{"formula": "titanium yttrium aluminum oxide TiYAl₂O₆", "sg": "#123", "xc": "MACE-MPA-0 (machine-learned potential)", "unit cell volume (Z = 1) [Å³]": 99.38}
{"formula": "Al4GeS7", "sg": "Pmn21", "xc": "r2SCANh", "unit cell volume [Å³]": 571.9, "number of atoms in the cell": 24, "volume per atom [Å³]": 23.83}
{"formula": "intermetallic Y₂PtPd₃", "sg": "#166", "xc": "PBEsol", "unit cell volume (hexagonal axes) [Å³]": 326.9, "number of formula units Z": 3}
{"formula": "C1b MnAuSb", "xc": "MACE-MPA-0 (machine-learned potential)", "remark": "not the ground state", "unit cell volume [Å³]": 270.3, "number of atoms in the cell": 12}
{"formula": "magnesium cobalt oxide Mg₇Co₂O₉", "sg": "#139", "xc": "r2SCAN+U", "unit cell volume [Å³]": 337.7, "number of atoms in the cell": 36}
{"formula": "dysprosium gallium oxide Dy₃GaO₆", "sg": "#36", "xc": "r2SCAN", "unit cell volume (40 atoms) [Å³]": 527.6}
{"formula": "cobalt oxide Co₈O₉", "sg": "#8", "xc": "r2SCAN+U", "unit cell volume (Z = 2) [Å³]": 422.3, "volume per atom [Å³]": 12.42}
{"formula": "tantalum sulfide Ta₂S₅", "sg": "#139", "xc": "WC", "unit cell volume (14 atoms) [Å³]": 469.1}
{"formula": "titanium vanadium nitride Ti₃V₂N₄", "sg": "#12", "xc": "PBEsol", "unit cell volume (Z = 2) [Å³]": 176.4}
{"formula": "vanadium dioxide (VO₂)", "sg": "#139", "xc": "PBEsol", "unit cell volume [Å³]": 554.9, "number of atoms in the cell": 24, "volume per atom [Å³]": 23.12}
{"formula": "calcium zirconium oxide (CaZrO₃)", "sg": "#62", "xc": "LDA", "unit cell volume [Å³]": 248.5, "number of formula units Z": 4}
{"formula": "caesium dichlorobromide (CsBrCl₂)", "sg": "#166", "xc": "vdW-DF-cx", "unit cell volume (hexagonal axes, 12 atoms) [Å³]": 389.2, "volume per atom [Å³]": 32.43}